According to DFT (r2SCAN), ZrBeP2 in P3m1 has a total magnetic moment of 0.00 μB/formula unit.

At the DFT (r2SCAN) level, orthorhombic B11PSi2 in Cmc21 shows a total magnetic moment of 0.00 μB/formula unit.

According to DFT (PBE), tetragonal Ge2HfO6 in P42/mnm has a total magnetic moment of 0.00 μB/formula unit.

According to DFT (r2SCAN), orthorhombic BiO7Ti8 in Cmmm (remark: the magnetic order is undecided) has a total magnetic moment of 0.89 μB/formula unit.

According to DFT (r2SCAN), tetragonal AuCo2Y5 in I4/mcm has a total magnetic moment of 0.00 μB/formula unit.

According to OFR2, CrC2 in P6/mmm (remark: not the ground state) has a total magnetic moment of 2.23 μB/formula unit.

According to DFT (r2SCAN), tetragonal TiZnZr2 in P4/mmm has a total magnetic moment of 0.00 μB/formula unit.

According to rev-vdW-DF2, monoclinic CrMn2Te6 in C2/m (remark: another spin order may be lower) has a total magnetic moment of 8.35 μB/formula unit.

At the DFT (r2SCAN) level, trigonal RuTm3Zn2 in P-3m1 (remark: 4f moments left out) shows a total magnetic moment of 0.00 μB/formula unit.

According to DFT (r2SCAN), monoclinic CN2Ti3 in C2/m has a total magnetic moment of 0.00 μB/formula unit.

At the LDA+U level, VOCl in Pmmn (remark: other calculations of this phase find no net moment) shows a total magnetic moment of 2.00 μB/formula unit.

At the DFT (r2SCAN) level, SrZn7O8 in P3m1 shows a total magnetic moment of 0.00 μB/formula unit.

According to hybrid DFT (HSE06), Li3LaTi2Ta2O12 in Pn-3 has a total magnetic moment of 0.00 μB/formula unit.

At the DFT (r2SCAN) level, trigonal AgCl7Ni2 in P-3 shows a total magnetic moment of 2.0 μB/formula unit.

According to DFT (r2SCAN), MnAl2O4 spinel in Fd-3m has a total magnetic moment of 0.00 μB/formula unit.

At the DFT (PBEsol) level, CoNiSn2 in Pmm2 shows a total magnetic moment of 0.28 μB/formula unit.